Computed values

Crystal	Space group	Method	Result
K3Er2YS6	C2/m	r2SCAN+rVV10	average QTAIM atomic volume of K 20.5 Å³; average QTAIM atomic volume of Er 14.9 Å³; average QTAIM atomic volume of Y 14.4 Å³; average QTAIM atomic volume of S 32.5 Å³
La-Cu-Al compound LaCu2Al3	Cmcm, #63	r2SCAN meta-GGA	average QTAIM atomic volume of La 24.3 Å³; average QTAIM atomic volume of Cu 20.3 Å³; average QTAIM atomic volume of Al 14.1 Å³
LaFe2GeN	Cmcm, #63	r2SCAN meta-GGA	average QTAIM atomic volume of La 19.3 Å³; average QTAIM atomic volume of Fe 12.8 Å³; average QTAIM atomic volume of Ge 19.6 Å³; average QTAIM atomic volume of N 13.2 Å³
NiPtS4 (nickel platinum sulfide)	C2/m, #12	r2SCAN+rVV10	average QTAIM atomic volume of Ni 9.4 Å³; average QTAIM atomic volume of Pt 15.7 Å³; average QTAIM atomic volume of S 19.6 Å³
Sc-Hf-Zn compound ScHf2Zn	I4/mmm, #139	r2SCAN meta-GGA	average QTAIM atomic volume of Sc 12.1 Å³; average QTAIM atomic volume of Hf 23.7 Å³; average QTAIM atomic volume of Zn 22.2 Å³
CsPb2PuO6 (cesium lead plutonium oxide)	R3, #146	r2SCAN+U	average QTAIM atomic volume of Cs 35.8 Å³; average QTAIM atomic volume of Pb 24.8 Å³; average QTAIM atomic volume of Pu 13.0 Å³; average QTAIM atomic volume of O 16.3 Å³
NaWO2(PO4)	P21/c	r2SCAN meta-GGA	average QTAIM atomic volume of Na 9.2 Å³; average QTAIM atomic volume of W 9.1 Å³; average QTAIM atomic volume of P 2.7 Å³; average QTAIM atomic volume of O 15.5 Å³
BaB2Se4	Cc, #9	r2SCAN+rVV10	average QTAIM atomic volume of Ba 28.5 Å³; average QTAIM atomic volume of B 7.1 Å³; average QTAIM atomic volume of Se 31.5 Å³